Simulation summary

Ge4IrLa2Pt3 (P-4m2) | r2SCAN | electrons per atom (filled shells, Pt 5d): 8.9 | band centre from the Fermi level (filled shells, Pt 5d): -4.14 eV | electrons per atom (filled shells, Ge 4s): 1.4 | band centre from the Fermi level (filled shells, Ge 4s): -9.31 eV | electrons per atom (filled shells, Ge 4p): 2.8 | band centre from the Fermi level (filled shells, Ge 4p): -3.94 eV
Ba2In6PdRh (Immm) | r2SCAN | electrons per atom (filled shells, Ba 5p): 5.9 | band centre from the Fermi level (filled shells, Ba 5p): -14.41 eV | electrons per atom (filled shells, Rh 4d): 8.5 | band centre from the Fermi level (filled shells, Rh 4d): -2.88 eV | electrons per atom (filled shells, Pd 4d): 9.3 | band centre from the Fermi level (filled shells, Pd 4d): -4.07 eV
PtAg (P-6m2) | r2SCAN | electrons per atom (filled shells, Pt 5d): 9.1 | band centre from the Fermi level (filled shells, Pt 5d): -2.83 eV | electrons per atom (filled shells, Ag 4d): 9.9 | band centre from the Fermi level (filled shells, Ag 4d): -4.49 eV
CoLa2NiSi4 (Amm2) | r2SCAN | electrons per atom (filled shells, La 5d): 2.4 | band centre from the Fermi level (filled shells, La 5d): -2.78 eV | electrons per atom (filled shells, La 4f): 0.2 | band centre from the Fermi level (filled shells, La 4f): -1.90 eV | electrons per atom (filled shells, Co 3d): 8.0 | band centre from the Fermi level (filled shells, Co 3d): -1.62 eV
As2Cs3Lu (Ibam) | r2SCAN+rVV10 | electrons per atom (filled shells, Cs 5p): 5.9 | band centre from the valence band top (filled shells, Cs 5p): -9.81 eV | electrons per atom (filled shells, Lu 5d): 2.0 | electrons per atom (filled shells, Lu 4f): 14 | band centre from the valence band top (filled shells, Lu 4f): -4.45 eV | electrons per atom (filled shells, As 4s): 1.7
Pt2RhTe6 (C2/m) | r2SCAN+rVV10 | electrons per atom (filled shells, Pt 5d): 8.9 | band centre from the Fermi level (filled shells, Pt 5d): -4.12 eV | electrons per atom (filled shells, Rh 4d): 8.3 | band centre from the Fermi level (filled shells, Rh 4d): -2.62 eV | electrons per atom (filled shells, Te 5s): 1.9 | band centre from the Fermi level (filled shells, Te 5s): -11.55 eV
C6H8N10O10 (P-1) | r2SCAN+rVV10 | electrons per atom (filled shells, N 2p): 2.9 | band centre from the valence band top (filled shells, N 2p): -5.88 eV
Ca6InN5 (P63/mcm) | r2SCAN | electrons per atom (filled shells, In 5s): 1.0 | band centre from the valence band top (filled shells, In 5s): -6.35 eV | electrons per atom (filled shells, In 5p): 1.7 | band centre from the valence band top (filled shells, In 5p): -4.19 eV | electrons per atom (filled shells, N 2p): 4.7 | band centre from the valence band top (filled shells, N 2p): -0.89 eV
FeHfSi (P-62m) | r2SCAN | electrons per atom (filled shells, Hf 5d): 3.3 | band centre from the Fermi level (filled shells, Hf 5d): -2.67 eV | electrons per atom (filled shells, Fe 3d): 6.8 | band centre from the Fermi level (filled shells, Fe 3d): -2.20 eV | electrons per atom (filled shells, Si 3p): 3.1 | band centre from the Fermi level (filled shells, Si 3p): -3.55 eV
NaGaTeO5 (C2/c) | r2SCAN | electrons per atom (filled shells, Te 5p): 1.2 | band centre from the valence band top (filled shells, Te 5p): -5.47 eV | electrons per atom (filled shells, O 2p): 5.0 | band centre from the valence band top (filled shells, O 2p): -2.22 eV
Br4LiNa3 (Cmmm) | r2SCAN+rVV10 | electrons per atom (filled shells, Br 4p): 5.7 | band centre from the valence band top (filled shells, Br 4p): -0.99 eV
Mo2N (P63/mmc) | r2SCAN | electrons per atom (filled shells, Mo 4d): 4.8 | band centre from the Fermi level (filled shells, Mo 4d): -2.87 eV | electrons per atom (filled shells, N 2p): 4.0 | band centre from the Fermi level (filled shells, N 2p): -5.69 eV
Ga8Ni6Si (R-3) | r2SCAN | electrons per atom (filled shells, Si 3p): 2.8 | band centre from the Fermi level (filled shells, Si 3p): -4.73 eV
As4Ni7Ti3 (C2/m) | r2SCAN | electrons per atom (filled shells, As 4p): 3.9 | band centre from the Fermi level (filled shells, As 4p): -5.22 eV
AsHLiY (P4/nmm) | r2SCAN | electrons per atom (filled shells, Y 4d): 1.9 | electrons per atom (filled shells, As 4s): 1.6 | band centre from the valence band top (filled shells, As 4s): -10.10 eV | electrons per atom (filled shells, As 4p): 4.3 | band centre from the valence band top (filled shells, As 4p): -1.92 eV | electrons per atom (filled shells, H 1s): 1.2
In4SbTe3 (I4/mmm) | r2SCAN+rVV10 | electrons per atom (filled shells, In 5s): 1.4 | band centre from the Fermi level (filled shells, In 5s): -4.97 eV | electrons per atom (filled shells, In 5p): 1.6 | electrons per atom (filled shells, Sb 5s): 1.6 | band centre from the Fermi level (filled shells, Sb 5s): -9.18 eV | electrons per atom (filled shells, Sb 5p): 3.4
C7H4BrF2NO (P212121) | r2SCAN+rVV10 | electrons per atom (filled shells, N 2p): 3.8 | band centre from the valence band top (filled shells, N 2p): -5.69 eV | electrons per atom (filled shells, Br 4p): 5.0 | band centre from the valence band top (filled shells, Br 4p): -2.16 eV | electrons per atom (filled shells, F 2p): 5.3 | band centre from the valence band top (filled shells, F 2p): -5.85 eV
O4Rh2Sr (I41) | r2SCAN | electrons per atom (filled shells, Rh 4d): 7.3 | band centre from the Fermi level (filled shells, Rh 4d): -2.93 eV | electrons per atom (filled shells, O 2p): 4.9 | band centre from the Fermi level (filled shells, O 2p): -3.89 eV
C13H13F3N2O4S (P-1) | r2SCAN+rVV10 | electrons per atom (filled shells, N 2p): 2.9 | band centre from the valence band top (filled shells, N 2p): -5.66 eV | electrons per atom (filled shells, S 3p): 1.4 | band centre from the valence band top (filled shells, S 3p): -5.82 eV | electrons per atom (filled shells, F 2p): 5.1 | band centre from the valence band top (filled shells, F 2p): -5.79 eV
Mg2Pt3Sb3Ta (Cc) | r2SCAN | electrons per atom (filled shells, Sb 5p): 3.9 | band centre from the valence band top (filled shells, Sb 5p): -4.10 eV
AuPdSr4 (C2/c) | r2SCAN+rVV10 | electrons per atom (filled shells, Pd 4d): 9.8 | band centre from the Fermi level (filled shells, Pd 4d): -2.90 eV | electrons per atom (filled shells, Au 5d): 9.9 | band centre from the Fermi level (filled shells, Au 5d): -4.93 eV
Cl5HgKMg (C2/c) | r2SCAN+rVV10 | electrons per atom (filled shells, K 3p): 6.0 | band centre from the valence band top (filled shells, K 3p): -11.42 eV | electrons per atom (filled shells, Hg 5d): 10 | band centre from the valence band top (filled shells, Hg 5d): -5.18 eV | electrons per atom (filled shells, Cl 3p): 5.7 | band centre from the valence band top (filled shells, Cl 3p): -1.45 eV
F6MgRe (R-3) | r2SCAN | electrons per atom (filled shells, Re 5d): 4.3 | band centre from the valence band top (filled shells, Re 5d): -3.45 eV | electrons per atom (filled shells, F 2p): 5.6 | band centre from the valence band top (filled shells, F 2p): -5.30 eV
BiNa2Se4Tl (P2/m) | r2SCAN+rVV10 | electrons per atom (filled shells, Tl 6s): 1.2 | band centre from the valence band top (filled shells, Tl 6s): -5.94 eV | electrons per atom (filled shells, Tl 6p): 1.5 | electrons per atom (filled shells, Bi 6s): 2.0 | band centre from the valence band top (filled shells, Bi 6s): -9.79 eV | electrons per atom (filled shells, Bi 6p): 2.2